{"compound": "NaNbO2", "space_group": "P63/mmc", "method": "r2SCAN+rVV10", "density [g/cm³]": 5.69, "energy above competing phases [meV/atom]": -101, "cohesive energy [eV/atom]": 5.92}
{"compound": "H6 Ir1 Li2 Tl1", "space_group": "R-3", "method": "r2SCAN+rVV10", "volume [Å³/atom]": 11.5}
{"compound": "Ba1 K1 P1", "space_group": "F-43m", "system": "temperature: 300, doping: 20", "method": "a constant relaxation time in r2SCAN", "Seebeck coefficient with 10²⁰ electrons per cm³ at 300 K from the bands alone [μV/K]": -261, "Seebeck coefficient with 10²⁰ holes per cm³ at 300 K from the bands alone [μV/K]": 352}
{"compound": "Ta1 W7", "space_group": "Im-3m", "method": "DFT-r2SCAN", "formation energy [eV/atom]": -0.05}
{"compound": "H1 In2 Na4", "space_group": "Pmmn", "method": "r2SCAN+rVV10", "formation energy [eV/atom]": -0.11}
{"compound": "RbInMo2O8", "space_group": "P-3m1", "method": "DFT-r2SCAN", "formation energy [eV/atom]": -2.14}
{"compound": "Bi4 Ge1 Sn1 Te8", "space_group": "Cm", "system": "ultrathin sheet, layer count 1", "method": "PBE+D3(BJ)", "cleavage energy [J/m2]": 0.48}
{"compound": "ZrCoAs", "space_group": "F-43m", "method": "DFT (LDA)", "electron effective mass [m_e]": 2.26}
{"compound": "As2 Na1 Ru2", "space_group": "I4/mmm", "method": "rev-vdW-DF2", "density [g/cm³]": 6.90, "states at Fermi level [per eV per atom]": 0.49}
{"compound": "Co4 K1 O8", "space_group": "P-1", "method": "DFT-r2SCAN", "density [g/cm³]": 4.71, "energy above competing phases [meV/atom]": 28, "cohesive energy [eV/atom]": 4.60, "states at Fermi level [per eV per atom]": 0.12}
{"compound": "Li1 Sn3", "space_group": "I4/mmm", "method": "DFT-r2SCAN", "formation energy [eV/atom]": -0.04}
{"compound": "Gd1 In1 Zn1", "space_group": "P6_3/mmc", "method": "DFT-r2SCAN", "largest atomic moment [μB]": 7.28, "magnetisation [T]": 1.28, "size of the spin polarisation at Fermi level [%]": 1, "lead of parallel spins over the best other order [meV per magnetic atom]": 16}
{"compound": "SrLuReH6", "space_group": "F-43m", "method": "DFT-r2SCAN", "density [g/cm³]": 7.86, "energy above competing phases [meV/atom]": -3, "cohesive energy [eV/atom]": 3.63}
{"compound": "Ir1 Li1 Mn1 Sb1", "space_group": "F-43m", "method": "DFT-r2SCAN", "density [g/cm³]": 10.14, "energy above competing phases [meV/atom]": 80, "cohesive energy [eV/atom]": 4.07, "states at Fermi level [per eV per atom]": 0.22}
{"compound": "Cl1 O3 P1", "space_group": "P2_1", "method": "vdW-DF3-opt2", "formation energy [eV/atom]": -1.40}
{"compound": "Ce3Y4O12", "space_group": "P-1", "system": "no spin", "method": "DFT-r2SCAN", "volume [Å³/atom]": 14.4}